* In2Al6As6BiSb (Cm): HSE06 hybrid DFT cell volume 833.2 Å³, number of formula units Z 2, volume per atom 26.04 Å³